Calculated properties

Formula	Symmetry	System	Method	Result
TmVO₃	No. 62	for T = 600 K	r2SCAN+U	lattice contribution to the thermal conductivity parallel to a 3.3 W m⁻¹ K⁻¹; b-axis lattice thermal conductivity 2.9 W m⁻¹ K⁻¹; κph ∥ c 3.1 W m⁻¹ K⁻¹
MgZn₂Ge₆As₈	No. 212	-	r2SCAN meta-GGA	net spin moment 0.00 Bohr magnetons per atom
OsTe2	Pnnm	-	r2SCAN meta-GGA	pressure derivative of the band gap 6.3 meV/GPa; computed slope of Eg versus the natural logarithm of volume -0.81 eV; computed direct band gap deformation potential ∂Eg,dir/∂ln V -2.26 eV; K 129 GPa
M-type lutetium tantalate	-	Mg_Lu	r2SCAN with HSE06 band edges	ZPL of the conduction-band-to-defect transition (initial charge state 0) 4.91 eV; reorganisation energy λ for electron capture by a centre of charge 0 1.54 eV; mean phonon energy ħω for electron capture at q = 0 43 meV; Huang–Rhys factor (lower bound) for electron capture in the 0 charge state 35.8; classical CC-diagram barrier to nonradiative electron trapping by a defect of charge 0 1.85 eV; luminescence band maximum for radiative capture of an electron by the defect with charge 0 3.37 eV